r²SCAN predicts that Al2NbNi in I-4m2 has a unit cell volume (8 atoms) of 116.3 Å³.
GGA-PBEsol gives Mo6Co in I4/mmm a unit cell volume of 205.1 Å³ and a number of atoms in the cell of 14.
rev-vdW-DF2 predicts that AcCs2LaSe4 in P2/m has a unit cell volume (Z = 1) of 295.2 Å³.
r²SCAN predicts that skutterudite As3Ir has a unit cell volume (32 atoms) of 617.6 Å³.
GGA-PBE gives Cs2TlPb2 in C2/c a cell volume of 2236 Å³ and a number of formula units Z of 8.
r²SCAN gives Ba3BiSnO4 in P4mm a unit-cell volume of 1556 Å³ and a number of atoms in the cell of 72.
PET-MAD-S 1.6 (machine-learned potential) predicts that LaPt4Pd in P-6m2 has a volume of the unit cell (6 atoms) of 111.5 Å³.
r2SCAN+rVV10 gives AgBa4Bi2Cu in P4/mmm a conventional cell volume (8 atoms) of 287.4 Å³.
r²SCAN gives Cs2H6IrLi in P-3m1 a cell volume V of 168.1 Å³, a number of formula units Z of 1 and a volume per atom of 16.81 Å³.
r²SCAN gives Mn2NbNi9 in P4/mmm a conventional cell volume (12 atoms) of 138.2 Å³.
GGA-PBEsol predicts that AlCa2CoO5 in P1 (remark: not the ground state) has a volume of the unit cell of 205.5 Å³ and a number of atoms in the cell of 18.
HSE gives Li2Be2SiS5 in P1 a volume of the unit cell of 169.1 Å³ and a number of formula units Z of 1.